First-principles data

RbTl₅Cl₆ in C2/m
functional: r2SCAN+rVV10
cell volume: 783.1 Å³
number of formula units Z: 2
volume per atom: 32.63 Å³

ZnBe₃Te₄ in I-42m
functional: r²SCAN
cell volume: 385.1 Å³
number of atoms in the cell: 16

YHfP₂ in R-3m
functional: DFT-LDA
cell volume (hexagonal axes, 12 atoms): 227.8 Å³
volume per atom: 18.98 Å³

Sc₃GaO₆ in R-3
functional: r²SCAN
cell volume (hexagonal axes, Z = 6): 681.6 Å³